Simulation summary

| compound | symmetry | functional | calculated onset above band gap [eV] | onset of direct absorption at 10 per μm [eV] | direct absorption at 589 nm [per μm] | efficiency of an ideal solar cell 0.5 μm thick by direct absorption [%] |
|---|---|---|---|---|---|---|
| AsCaMn2N | No. 63 | r2SCAN shifted to the HSE06 gap | 0.11 | 2.25 | 8.2 | 28.1 |
| CuF8NaPd2 | No. 2 | r2SCAN shifted to the HSE06 gap | 0.03 | 1.02 | 13 | 30.2 |